[r²SCAN] CaPd₃Sb₂ in C2/m, No. 12: ε1 at 633 nm = -3.9, imaginary part of the dielectric function at 633 nm = 11